DFT results

DFT (r2SCAN) predicts that TaCoB2 (Pnma) has a unscreened plasma energy of free electrons of 2.07 eV, a least unscreened plasma energy over polarisations of 1.90 eV, a lowest plasmon of 23.85 eV, a sunlight absorbed by an opaque piece of 43 %, a daylight through a 10 nm film of 27 % and a width of hyperbolic range of 0.00 eV.
DFT (r2SCAN) gives ScPd2 (Pnma) a unscreened plasma energy of free electrons of 3.76 eV, a least unscreened plasma energy over polarisations of 3.65 eV, a lowest plasmon of 9.84 eV, a sunlight absorbed by an opaque piece of 47 %, a daylight through a 10 nm film of 28 % and a width of hyperbolic range of 0.00 eV.